DFT results

[Boltzmann equation in r²SCAN+U, with V's mass set to 300] VB2O4 (space group C2/c), temperature: 300, mass of: V, mass: 300.0: r2SCAN+U BTE mode-averaged phonon linewidth normalized by frequency at 300 K with mass substitution on one element = 0.49 %, fraction of κL due to wave-like tunneling at 300 K from the r2SCAN+U Boltzmann transport equation with one element's atomic mass altered = 0.67 %, proportion of heat-carrying phonon scattering caused by 4-phonon interactions at 300 K (Peierls-Boltzmann equation, r2SCAN with a Hubbard U correction, one element assigned a different mass) = 4.4 %, mean free path Λ50 at which the normalised cumulative κ_lat reaches 0.5 (r²SCAN+U BTE, one element's mass modified, T = 300 K) = 330.5 nm